Simulation summary

[PET-MAD-S 1.6 (machine-learned potential)] Ge3Si2C in I-4m2 (remark: without LO-TO splitting): top zone-centre optical mode = 547 cm^-1